Calculations on Fm-3m AgBr(111) on R3m InSe(0001) with r2SCAN+rVV10 yield a work of separation per unit area of 0.338 J/m², a closest atomic contact across the interface of 2.64 Å and an interfacial dipole shift of 1.53 eV.

With r2SCAN+rVV10, we obtain for a film of trigonal Sb2Te(0001) on hexagonal Sr(0001) a work of separation per unit area of 1.37 J/m², a closest atomic contact across the interface of 3.30 Å and a CPD of 1.46 eV.

With r2SCAN+rVV10, we obtain for a film of tetragonal FePt(101) on cubic TiIr3(111) a work of separation per unit area of 4.94 J/m², a closest atomic contact across the interface of 2.59 Å and a CPD of -0.20 eV.

Calculations on R-3m As(0001) on P-43m Cu3NbSe4(110) with r2SCAN+rVV10 (remark: this method failed a lab check: work of separation) yield a work of separation per unit area of 0.47 J/m².

With r2SCAN+rVV10, we obtain for a film of cubic LaBi(100) on cubic CoSi2(111) a work of separation per unit area of 1.49 J/m², a closest atomic contact across the interface of 2.86 Å and a CPD of -1.40 eV.

Calculations on Fm-3m RbI(100) on P42/nmc HfO2(100), fit 2 with r2SCAN+rVV10 yield a work of separation per unit area of 0.654 J/m², a closest atomic contact across the interface of 2.88 Å and an interfacial dipole shift of -0.373 eV.

Calculations on a film of cubic YSb(100) on cubic Ge(110), coincidence cell 2 with r2SCAN+rVV10 (remark: this method failed a lab check: work of separation) yield a work of separation per unit area of 1.04 J/m².

With r2SCAN+rVV10, we obtain for P63/mmc Ti3AlC2(0001) on P63/mmc Ti2AlC(0001) a work of separation per unit area of 4.71 J/m², a closest atomic contact across the interface of 2.87 Å and a CPD of -0.449 eV.